Calculated properties

At the TM level, Br on the F site (6-fold site) in rubidium palladium fluoride Rb2PdF5 [P4/mmm, #123] (1 in 20) shows a density of states within about 0.4 eV of the Fermi level of 0.063 states/eV per atom.
According to optB88-vdW, a neutral Re antisite on the Nb site (site 2 of 2) in niobium molybdenum rhenium selenide Nb2MoReSe8 [Pmm2, #25] (24-atom cell) has a density of states within about 0.4 eV of the Fermi level of 0.376 states/eV per atom.
At the GGA-PBEsol level, L12 TaRh3 [Pm-3m] shows a density of states within about 0.4 eV of the Fermi level of 0.588 states/eV per atom.
At the GGA-PBEsol level, the zirconium arsenide Zr3As4 [I-43d, #220] shows a density of states within about 0.4 eV of the Fermi level of 0.263 states/eV per atom, a shear modulus (Hill average) of 69.90 GPa, a Young's modulus (Hill average) of 177.1 GPa, an elastic constant C11 of 228.3 GPa, an elastic constant C12 of 75.85 GPa and an elastic constant C44 of 65.97 GPa.
At the DFT-LDA level, neutral O in an interstitial position in titanium indium nitride Ti2In2N [R-3m, #166] (35-atom cell) shows a density of states within about 0.4 eV of the Fermi level of 0.520 states/eV per atom.
At the rVV10 level, a neutral vacant Te site (site 2 of 2) in Ta2WSe4Te2 [P3m1, #156] (36-atom cell) (remark: doubtful: the cell isn't fully relaxed) shows a density of states within about 0.4 eV of the Fermi level of 0.557 states/eV per atom.
According to GGA-PBEsol, a neutral vacant Ca site (next to 6 Ca, 2 Sn and 6 Zn) in intermetallic Ca6Zn5Sn [Immm, #71] (24-atom cell) has a density of states within about 0.4 eV of the Fermi level of 0.611 states/eV per atom.
According to HSE06 hybrid DFT, Ti3AsN2 [P63/mmc, #194] has a density of states within about 0.4 eV of the Fermi level of 0.426 states/eV per atom.
At the BEEF-vdW level, Cu2CdSnS2Te2 [Fmm2, #42] shows a density of states within about 0.4 eV of the Fermi level of 0.190 states/eV per atom.
At the r2SCAN meta-GGA level, the strontium nickel oxide SrNi4O8 [R-3m, #166] shows a density of states within about 0.4 eV of the Fermi level of 0.353 states/eV per atom, a spin polarisation near the Fermi level of 12.96 % and a largest spin moment on one atom of 1.670 μB.
According to optB86b-vdW, the nickel indium tin sulfide Ni3InSnS2 [R-3m, #166] has a density of states within about 0.4 eV of the Fermi level of 0.494 states/eV per atom.
According to r2SCAN meta-GGA, CoAg3Cu4 [R3m] has a density of states within about 0.4 eV of the Fermi level of 0.388 states/eV per atom, a spin polarisation near the Fermi level of -30.08 % and a largest spin moment on one atom of 2.051 μB.